LiCaGaN2 [P21/c] | r2SCAN | averaged Li self-IFC 86 N/m | averaged Ca self-IFC 140 N/m | averaged Ga self-IFC 266 N/m | averaged N self-IFC 188 N/m